First-principles data

When nickel monoboride on a β-Ga₂O₃ (100) substrate is calculated with r2SCAN with HSE06 band edges (remark: this method failed its lab check), the electron Schottky barrier is 0.29 eV and the hole Schottky barrier is 3.90 eV.
When the niobium phosphide (001) [I4₁md]/Zn₃Mo₂O₉ (001) [P2₁/m] interface is calculated with r2SCAN+rVV10 with HSE06 band edges (remark: this method failed a lab check: a barrier's change between two metals on one substrate), the electron Schottky barrier is 1.31 eV and the hole Schottky barrier is 3.10 eV.
When VIr on a germanium (110) substrate is calculated with r2SCAN with HSE06 band edges (remark: this method failed its lab check), the electron Schottky barrier is 0.59 eV and the hole Schottky barrier is 0.06 eV.
We ran r2SCAN+rVV10 with HSE06 band edges on the V₂B₃ (010) [Cmcm]/Sr₃Ti₂O₇ (001) [I4/mmm] interface (remark: this method failed a lab check: a barrier's change between two metals on one substrate) and found that its electron Schottky barrier is 0.0162 eV and its hole Schottky barrier is 3.44 eV.
When P42/mnm RuO2(100) on Pm-3m SrTiO3(110) is calculated with r2SCAN+rVV10 with HSE06 band edges (remark: this method failed a lab check: a barrier's change between two metals on one substrate), the electron Schottky barrier is 1.21 eV and the hole Schottky barrier is 2.12 eV.
We ran r2SCAN with HSE06 band edges on WIr₃ on a gallium nitride (0001̄) substrate (remark: this method failed its lab check) and found that its electron Schottky barrier is 2.59 eV and its hole Schottky barrier is 0.56 eV.
When beryllium on an indium phosphide (110) substrate is calculated with r2SCAN with HSE06 band edges (remark: this method failed a lab check: a barrier's change between two contacts on one III–V crystal; this method failed a lab check: a barrier's change between two nitrides or other such compounds on Si or Ge), the electron Schottky barrier is -0.0817 eV and the hole Schottky barrier is 1.42 eV.
We ran r2SCAN with HSE06 band edges on nickel disilicide on a boron phosphide (110) substrate (remark: this method failed a lab check: a barrier's change between two contacts on one III–V crystal; this method failed a lab check: a barrier's change between two nitrides or other such compounds on Si or Ge) and found that its electron Schottky barrier is 1.07 eV and its hole Schottky barrier is 0.87 eV.